Calculated properties

r²SCAN gives TiSnO4 (Cmm2) (temperature: 300) a relative weight of four-phonon processes in the scattering of heat-conducting phonons at 300 K (r2SCAN Boltzmann transport) of 10 % and a Λ at κ_cum/κ_L = 0.5 (r2SCAN phonon BTE, 300 K) of 34.9 nm.
r²SCAN predicts that Ba2 Ca1 O6 U1 (No. 14) has a relative weight of four-phonon processes in the scattering of heat-conducting phonons at 300 K (r2SCAN Boltzmann transport) of 22 %.
r²SCAN predicts that Bi6 Mo1 O12 (No. 148) (temperature: 300) has a relative weight of four-phonon processes in the scattering of heat-conducting phonons at 300 K (r2SCAN Boltzmann transport) of 22 % and a Λ at κ_cum/κ_L = 0.5 (r2SCAN phonon BTE, 300 K) of 6.5 nm.
r²SCAN+rVV10 gives platinum triiodide (No. 15) a relative weight of four-phonon processes in the scattering of heat-conducting phonons at 300 K (r2SCAN Boltzmann transport) of 11 % and a max. principal κ_L (300 K, BTE, r2SCAN) of 1.07 W m-1 K-1.